Simulation summary

Crystal  Symmetry  Functional  Remark  Result
InPdRuSc  F-43m  DFT-r2SCAN  -  cell volume 267.4 Å³; number of formula units Z 4
MnPdN2  I-42d  DFT-r2SCAN  -  unit cell volume (Z = 4) 177.5 Å³; volume per atom 11.09 Å³
TaGe  F-43m  DFT-r2SCAN  -  unit cell volume (Z = 4) 196.5 Å³; volume per atom 24.56 Å³
arsenopyrite-type FeSbS  -  MACE-MPA-0 (machine-learned potential)  -  cell volume (12 atoms) 199.0 Å³
RuFePb$_{2}$O$_{6}$  R3  r2SCAN+rVV10  -  unit-cell volume (hexagonal axes) 365.4 Å³; number of formula units Z 3
Sn$_{2}$MgS$_{2}$Se  Immm  DFT-r2SCAN  -  volume of the conventional unit cell (12 atoms) 280.8 Å³
Pt$_{7}$Ir  Fm-3m  DFT-r2SCAN  -  unit cell volume 484.5 Å³; number of formula units Z 4
ReAgBa$_{2}$O$_{6}$  I4/m  DFT-r2SCAN  -  volume of the unit cell (20 atoms) 300.2 Å³; volume per atom 15.01 Å³
Pd3Ag  Pm-3m  EAM (force field)  -  cell volume V 60.68 Å³; number of formula units Z 1
Pt$_{2}$Sc$_{3}$Mg  P4/mmm  optB88-vdW  -  cell volume (Z = 1) 115.1 Å³
chalcopyrite TlCuSe$_{2}$  -  DFT-r2SCAN  -  unit cell volume (Z = 4) 411.3 Å³
Xe (xenon)  P6$_{3}$/mmc  HSE06+D3  doubtful: two programs disagree under rVV10  unit cell volume 143.9 Å³; number of atoms in the cell 2
cubic perovskite YAlO3  Pm-3m  DFT-r2SCAN  -  unit-cell volume 49.88 Å³; number of formula units Z 1; volume per atom 9.976 Å³
Bi$_{2}$SiTe$_{4}$  R-3m  r2SCAN+rVV10  -  conventional cell volume (hexagonal axes) 668.6 Å³; number of atoms in the cell 21
NbWSiGe  Pmm2  PET-OMAD-S (machine-learned potential)  -  unit cell volume 126.1 Å³; number of atoms in the cell 8; volume per atom 15.76 Å³
MnCrW  Imma  PET-OMat-S (machine-learned potential)  -  cell volume V (Z = 4) 153.2 Å³
KH  Fm-3m  PBE+D3(BJ)  -  volume of the conventional unit cell 175.2 Å³; number of formula units Z 4; volume per atom 21.90 Å³
Bi16HfO19(SO3)7  P1  DFT-HSE06  -  unit cell volume (64 atoms) 973.4 Å³
In$_{2}$GeS  I-42d  r2SCAN+rVV10  -  volume of the conventional unit cell (16 atoms) 438.2 Å³
Ag$_{3}$RbCs$_{2}$As$_{2}$  R-3m  PET-MAD-S 1.6+D3(BJ) (machine-learned potential)  -  volume of the conventional unit cell (hexagonal axes, Z = 3) 758.0 Å³
Ni$_{3}$W  I4/mmm  MACE-MPA-0 (machine-learned potential)  -  cell volume V (8 atoms) 96.35 Å³
Al$_{3}$In$_{2}$N$_{2}$Sb$_{3}$  R3m  DFT-r2SCAN  -  volume of the conventional unit cell (hexagonal axes, 30 atoms) 694.6 Å³; volume per atom 23.15 Å³
Zr$_{3}$O$_{3}$N$_{2}$  Cmcm  HSE06+D3  -  unit cell volume 448.6 Å³; number of formula units Z 4; volume per atom 14.02 Å³
1T-HfS2  P-3m1  optB88-vdW  -  cell volume V (Z = 1) 66.47 Å³; volume per atom 22.16 Å³